crystal, method, remark, valence offset (film less substrate) [eV], conduction offset (film less substrate) [eV], expt.
AlP(110)/SrZnO2(101) interface, r²SCAN+rVV10 with HSE06 band edges, -, 0.85, -0.74, -
Ba2CaWO6(112)/CdTe(110) interface, r²SCAN+rVV10 with HSE06 band edges, -, -2.70, 0.252, -
hexagonal CdS(0001)A/Ge2Sb2Te5(0001) interface, r²SCAN+rVV10 with HSE06 band edges, -, -0.91, 0.94, -
P(010)/SmSF(001) interface, r²SCAN+rVV10 with HSE06 band edges, 4f levels left out, 2.24, 0.59, -
"CuBr(100)/GaAs(100) interface, fit 2", r²SCAN+rVV10 with dielectric-dependent hybrid r²SCAN band edges, not checked against measurements, -0.25, 1.07, "the interface of GaAs with CuBr: valence band offset = 0.85 eV (in size, photoemission), conduction band offset = 0.74 eV (in size, photoemission)"
La2Pd2O5(100)/CuBS2(101) interface, r²SCAN+rVV10 with HSE06 band edges, -, -0.536, -0.412, -
NaScO2(10-14)/Rb2O(110) interface, r²SCAN+rVV10 with HSE06 band edges, -, -0.431, 2.61, -
AgInS2(110)/AlAs(110) interface, r²SCAN+rVV10 with dielectric-dependent hybrid r²SCAN band edges, not checked against measurements, -0.62, -1.10, -
Al2TiO5(010)/SrZrN2(10-14) interface, r²SCAN+rVV10 with HSE06 band edges, -, -2.82, 0.75, -
"I-42d CdSnP2(110) on P-4m2 InGaP2(112) [zincblende (110)], fit 3", HSE06, not checked against measurements, 0.06, -0.53, -
NaBr(100)/ZrSe3(001) interface, r²SCAN+rVV10 with HSE06 band edges, -, -1.14, 3.25, -
I41/a BaWO4(001) on Fddd RuAl2(001), r²SCAN+rVV10 with HSE06 band edges, -, -5.04, 0.58, -
Fm-3m RbF(100) on Fm-3m Rb2Se(110), r²SCAN+rVV10 with HSE06 band edges, -, -3.90, 1.21, -
GaP(110)/InGaP2(112) [zincblende (110)] interface, r²SCAN+rVV10 with dielectric-dependent hybrid r²SCAN band edges, not checked against measurements, -0.18, 0.23, -
GdTaO4(010)/SnSb2Te4(0001) interface, r²SCAN+rVV10 with HSE06 band edges, 4f levels left out, -3.39, 1.99, -
RbSmO2(10-14)/TiO2(110) (P42/mnm) interface, r²SCAN+rVV10 with HSE06 band edges, 4f levels left out, 1.98, 3.49, -